Simulation summary

According to r2SCAN+rVV10, CdAlCl4 (P-1) has a hole density of states mass of 8.3 m_e, an effective density of valence states at 300 K of 6e+20 per cm³ and a distance to the next valence band of 1.56 eV.

At the r2SCAN+rVV10 level, CdMg2SeS2 (P3m1) shows a net magnetic moment of 0.0 μB per atom.